When KAgIn₂Se₄ [I4̄] is calculated with PW91, the unit cell volume (Z = 2) is 514.1 Å³.